compound & space group & method & remark & result \\
\hline
MgScNO & Pmma & vdW-DF3-opt2 & - & unit-cell volume 98.96 Å³; number of atoms in the cell 8; volume per atom 12.37 Å³ \\
rock-salt nickel monoxide & - & DFT-PBE & - & unit-cell volume 74.77 Å³; number of atoms in the cell 8 \\
YbAu2Si2 & I4/mmm & DFT-r2SCAN & - & unit-cell volume 184.9 Å³; number of atoms in the cell 10 \\
Sn2PtS4Se2 & Cm & HSE06+D3 & - & unit-cell volume 413.8 Å³; number of formula units Z 2 \\
CrTiHfN3 & Imm2 & MACE-MPA-0 (machine-learned potential) & - & unit-cell volume (Z = 2) 120.2 Å³ \\
Hf5Al & P-62m & DFT-PBEsol & - & unit-cell volume (Z = 1) 123.0 Å³ \\
Sr5N2Se2 & C2/m & DFT-PBEsol & - & unit-cell volume 463.4 Å³; number of formula units Z 2; volume per atom 25.75 Å³ \\
TaWCu2 & Fm-3m & DFT-PBEsol & - & unit-cell volume 224.7 Å³; number of atoms in the cell 16; volume per atom 14.05 Å³ \\
SbSeS & Cm & PET-MAD-S 1.6+D3(BJ) (machine-learned potential) & - & unit-cell volume (12 atoms) 319.8 Å³ \\
NaPbMgCl6 & P-31c & r2SCAN+rVV10 & - & unit-cell volume 459.2 Å³; number of atoms in the cell 18; volume per atom 25.51 Å³ \\
ZrRhCoAl & F-43m & HISS & not the ground state & unit-cell volume 240.9 Å³; number of formula units Z 4 \\
Sc2InS4 & C2 & DFT-r2SCAN & - & unit-cell volume (28 atoms) 637.8 Å³ \\
Ba3SnO4 & I4/mmm & GAM & - & unit-cell volume 340.3 Å³; number of atoms in the cell 16 \\
orthorhombic NiGe & Pnma & DFT-PBEsol & - & unit-cell volume 104.9 Å³; number of formula units Z 4 \\
Sr3AsBr3 & Pm-3m & LAK & - & unit-cell volume (Z = 1) 248.6 Å³ \\
CaBGeC & P4/nmm & DFT-PBEsol & - & unit-cell volume (8 atoms) 118.6 Å³; volume per atom 14.83 Å³ \\
Mg2ZnHgSe2Te2 & Amm2 & DFT-PBEsol & - & unit-cell volume 462.8 Å³; number of formula units Z 2 \\
antimony arsenide & R3m & r2SCAN+rVV10 & - & unit-cell volume (hexagonal axes) 155.2 Å³; number of formula units Z 3 \\
Ca2PbHfO6 & P21/c & DFT-r2SCAN & - & unit-cell volume 262.8 Å³; number of atoms in the cell 20 \\
Mg2RhSb & Fm-3m & DFT-r2SCAN & - & unit-cell volume 293.3 Å³; number of formula units Z 4; volume per atom 18.33 Å³ \\
Cd4SnSe5 & I4/mmm & r2SCAN+rVV10 & - & unit-cell volume 467.4 Å³; number of atoms in the cell 20 \\
AuAl3 & I4/mmm & MACE-MPA-0 (machine-learned potential) & - & unit-cell volume (8 atoms) 133.2 Å³ \\
V4Ir & C2/m & DFT-PBEsol & - & unit-cell volume 130.6 Å³; number of atoms in the cell 10 \\
Ca5Bi3 & P63/mcm & r2SCAN+rVV10 & - & unit-cell volume 512.2 Å³; number of formula units Z 2; volume per atom 32.01 Å³ \\